First-principles data

compound & symmetry & method & volume of the unit cell [Å³] & number of formula units Z \\
\hline
TiV8 & I4/mmm & r²SCAN & 249.8 & 2 \\